With r²SCAN, we obtain for MgPdSn [F-43m, cubic] an energy above the hull (EAH) of 0.0 meV per atom, a cohesive energy per atom of 3.57 eV atom⁻¹, a DOS at the Fermi level of 0.42 per eV per atom, a bare Sommerfeld coefficient of 2.94 mJ/(mol K²), a calculated density of 6.63 g/cm^3 and a formation energy per atom including spin-orbit coupling of -0.546 eV atom⁻¹.
Calculations on Ca3IrAg2 [Cmmm] with r²SCAN yield an energy above the hull (EAH) of 69 meV per atom, a cohesive energy per atom of 3.47 eV atom⁻¹, a DOS at the Fermi level of 0.35 per eV per atom, a bare Sommerfeld coefficient of 4.98 mJ/(mol K²), a calculated density of 6.37 g/cm^3 and a formation energy per atom including spin-orbit coupling of -0.272 eV atom⁻¹.
Calculations on Zr6MoCo5 [Cmmm, orthorhombic] with r²SCAN yield an energy above the hull (EAH) of 35 meV per atom, a cohesive energy per atom of 5.53 eV atom⁻¹, a DOS at the Fermi level of 0.60 per eV per atom, a bare Sommerfeld coefficient of 16.8 mJ/(mol K²) and a calculated density of 7.71 g/cm^3.
Calculations on LaYPd5Si2 [P4/mmm, tetragonal] with r²SCAN yield an energy above the hull (EAH) of 37 meV per atom, a cohesive energy per atom of 5.13 eV atom⁻¹, a DOS at the Fermi level of 0.34 per eV per atom, a bare Sommerfeld coefficient of 7.29 mJ/(mol K²) and a calculated density of 8.48 g/cm^3.
With r²SCAN, we obtain for Sr2Pd5Au5 [Pmmm, orthorhombic] an energy above the hull (EAH) of 0.0 meV per atom, a cohesive energy per atom of 3.97 eV atom⁻¹, a DOS at the Fermi level of 0.32 per eV per atom, a bare Sommerfeld coefficient of 9.0 mJ/(mol K²), a calculated density of 11.74 g/cm^3 and a formation energy per atom including spin-orbit coupling of -0.542 eV atom⁻¹.
Calculations on Ti5Fe4Al [P4/mmm, tetragonal] with r²SCAN yield an energy above the hull (EAH) of 19 meV per atom, a cohesive energy per atom of 4.82 eV atom⁻¹, a DOS at the Fermi level of 0.58 per eV per atom, a bare Sommerfeld coefficient of 13.6 mJ/(mol K²) and a calculated density of 5.81 g/cm^3.
Calculations on BaCuGe [Pnma, orthorhombic] with r²SCAN yield an energy above the hull (EAH) of 62 meV per atom, a cohesive energy per atom of 3.69 eV atom⁻¹, a DOS at the Fermi level of 0.52 per eV per atom, a bare Sommerfeld coefficient of 3.69 mJ/(mol K²) and a calculated density of 5.60 g/cm^3.
With r²SCAN, we obtain for CaLa2Ag3 [P4/mmm, tetragonal] an energy above the hull (EAH) of 23 meV per atom, a cohesive energy per atom of 3.36 eV atom⁻¹, a DOS at the Fermi level of 0.80 per eV per atom, a bare Sommerfeld coefficient of 11.34 mJ/(mol K²) and a calculated density of 6.61 g/cm^3.
Calculations on VMnP2 [Pmc21] with r²SCAN yield an energy above the hull (EAH) of 20 meV per atom, a cohesive energy per atom of 4.39 eV atom⁻¹, a DOS at the Fermi level of 0.49 per eV per atom, a bare Sommerfeld coefficient of 4.64 mJ/(mol K²) and a calculated density of 5.03 g/cm^3.
Calculations on Sr6RhPt [P-31c, trigonal] with r²SCAN yield an energy above the hull (EAH) of 1 meV per atom, a cohesive energy per atom of 3.11 eV atom⁻¹, a DOS at the Fermi level of 0.59 per eV per atom, a bare Sommerfeld coefficient of 11.20 mJ/(mol K²), a calculated density of 4.10 g/cm^3 and a formation energy per atom including spin-orbit coupling of -0.357 eV atom⁻¹.
With r²SCAN, we obtain for La3NiAg [C2/m] an energy above the hull (EAH) of 14 meV per atom, a cohesive energy per atom of 4.09 eV atom⁻¹, a DOS at the Fermi level of 0.81 per eV per atom, a bare Sommerfeld coefficient of 9.60 mJ/(mol K²) and a calculated density of 6.78 g/cm^3.
Calculations on Ca2AuSb [P4/mmm, tetragonal] with r²SCAN+rVV10 yield an energy above the hull (EAH) of 117 meV per atom, a cohesive energy per atom of 3.70 eV atom⁻¹, a DOS at the Fermi level of 0.27 per eV per atom, a bare Sommerfeld coefficient of 2.60 mJ/(mol K²), a calculated density of 6.45 g/cm^3 and a formation energy per atom including spin-orbit coupling of -0.927 eV atom⁻¹.
Calculations on Nb5Al2C3 [R-3m, rhombohedral] with r²SCAN yield an energy above the hull (EAH) of 1 meV per atom, a cohesive energy per atom of 6.84 eV atom⁻¹, a DOS at the Fermi level of 0.29 per eV per atom, a bare Sommerfeld coefficient of 6.9 mJ/(mol K²) and a calculated density of 6.63 g/cm^3.
With r²SCAN, we obtain for Zr4MnCu3 [P4/mmm] an energy above the hull (EAH) of 60 meV per atom, a cohesive energy per atom of 4.81 eV atom⁻¹, a DOS at the Fermi level of 0.61 per eV per atom, a bare Sommerfeld coefficient of 11.60 mJ/(mol K²) and a calculated density of 7.14 g/cm^3.
Calculations on La3Al2Si4 [C2/m, monoclinic] with r²SCAN yield an energy above the hull (EAH) of 35 meV per atom, a cohesive energy per atom of 4.88 eV atom⁻¹, a DOS at the Fermi level of 0.53 per eV per atom, a bare Sommerfeld coefficient of 11.34 mJ/(mol K²) and a calculated density of 4.76 g/cm^3.
With r²SCAN+U+rVV10, we obtain for CsMn2GeI8 [C2/m] an energy above the hull (EAH) of 115 meV per atom, a DOS at the Fermi level of 0.14 per eV per atom, a bare Sommerfeld coefficient of 3.8 mJ/(mol K²), a calculated density of 4.49 g/cm^3 and a formation energy per atom including spin-orbit coupling of -0.712 eV atom⁻¹.
Calculations on InSnSeI [P3m1, trigonal] with r²SCAN+rVV10 yield an energy above the hull (EAH) of 134 meV per atom, a cohesive energy per atom of 2.96 eV atom⁻¹, a DOS at the Fermi level of 0.03 per eV per atom, a bare Sommerfeld coefficient of 0.24 mJ/(mol K²), a calculated density of 5.50 g/cm^3 and a formation energy per atom including spin-orbit coupling of -0.385 eV atom⁻¹.
Calculations on BaSr3Pd [I4mm, tetragonal] with r²SCAN+rVV10 yield an energy above the hull (EAH) of 5 meV per atom, a cohesive energy per atom of 2.77 eV atom⁻¹, a DOS at the Fermi level of 0.67 per eV per atom, a bare Sommerfeld coefficient of 7.85 mJ/(mol K²) and a calculated density of 3.59 g/cm^3.
Calculations on FrAmO2 [P63/mmc, hexagonal] with r²SCAN yield an energy above the hull (EAH) of 0.0 meV per atom, a DOS at the Fermi level of 0.10 per eV per atom, a bare Sommerfeld coefficient of 0.92 mJ/(mol K²), a calculated density of 10.07 g/cm^3 and a formation energy per atom including spin-orbit coupling of -2.476 eV atom⁻¹.
With r²SCAN, we obtain for TiNiPt6 [P4/mmm] an energy above the hull (EAH) of 0.0 meV per atom, a cohesive energy per atom of 5.96 eV atom⁻¹, a DOS at the Fermi level of 0.95 per eV per atom, a bare Sommerfeld coefficient of 17.92 mJ/(mol K²), a calculated density of 18.05 g/cm^3 and a formation energy per atom including spin-orbit coupling of -0.514 eV atom⁻¹.
Calculations on Ca3Pt [Cmcm] with r²SCAN+rVV10 yield an energy above the hull (EAH) of 11 meV per atom, a cohesive energy per atom of 3.79 eV atom⁻¹, a DOS at the Fermi level of 0.45 per eV per atom, a bare Sommerfeld coefficient of 4.28 mJ/(mol K²), a calculated density of 4.33 g/cm^3 and a formation energy per atom including spin-orbit coupling of -0.577 eV atom⁻¹.
With r²SCAN, we obtain for Pt3Zn2Al [P-3m1, trigonal] an energy above the hull (EAH) of 65 meV per atom, a cohesive energy per atom of 4.66 eV atom⁻¹, a DOS at the Fermi level of 0.39 per eV per atom, a bare Sommerfeld coefficient of 5.58 mJ/(mol K²), a calculated density of 14.45 g/cm^3 and a formation energy per atom including spin-orbit coupling of -0.696 eV atom⁻¹.
Calculations on LaSnSb2 [P4/nmm] with r²SCAN+rVV10 yield an energy above the hull (EAH) of 115 meV per atom, a cohesive energy per atom of 3.99 eV atom⁻¹, a DOS at the Fermi level of 0.54 per eV per atom, a bare Sommerfeld coefficient of 5.12 mJ/(mol K²), a calculated density of 7.09 g/cm^3 and a formation energy per atom including spin-orbit coupling of -0.671 eV atom⁻¹.
Calculations on TaCrGa [Imma, orthorhombic] with r²SCAN yield an energy above the hull (EAH) of 77 meV per atom, a cohesive energy per atom of 4.92 eV atom⁻¹, a DOS at the Fermi level of 0.59 per eV per atom, a bare Sommerfeld coefficient of 4.14 mJ/(mol K²), a calculated density of 11.28 g/cm^3 and a formation energy per atom including spin-orbit coupling of -0.162 eV atom⁻¹.